formula & symmetry & theory & result \\
\hline
barium iridium oxide (BaIrO$_2$) & No. 63 & r2SCAN+D3(BJ) & volume of the conventional unit cell (Z = 4) 272.2 Å³ \\
Cs$_2$GeF$_2$Cl$_4$ & No. 139 & SevenNet-l3i5 (machine-learned potential) & volume of the unit cell (18 atoms) 539.6 Å³ \\